Calculated properties

We ran PET-OMat-S (machine-learned potential) on Ni3Sn2Bi2 (space group C2/m) and found that its cell volume (Z = 2) is 276.1 Å³. When Sc2AsSb (space group R-3m) is calculated with PET-OMat-S (machine-learned potential), the cell volume (hexagonal axes) is 276.0 Å³ and the number of atoms in the cell is 12. We ran r2SCAN on K2Na2OCl2 (space group I4/mmm) and found that its cell volume is 325.9 Å³, its number of formula units Z is 2 and its volume per atom is 23.28 Å³. We ran PBEsol on Co6IrPt (space group P4/mmm) and found that its cell volume (8 atoms) is 92.03 Å³. When ScBi3As4 (space group Pc) is calculated with r2SCAN+rVV10, the cell volume (80 atoms) is 2104 Å³. When InGaZnO4 (space group R3m) is calculated with SOGGA11, the cell volume (hexagonal axes) is 253.9 Å³ and the number of atoms in the cell is 21. We ran HSE06+D3 on C14H18Au2Cl4N2 (space group C2/m) and found that its cell volume is 916.6 Å³ and its number of formula units Z is 2. When CoFe5 (space group Amm2) is calculated with r2SCAN (remark: doubtful: it relaxed to a cell whose proportions differ from the given one's by over 8%), the cell volume is 143.0 Å³ and the number of formula units Z is 2.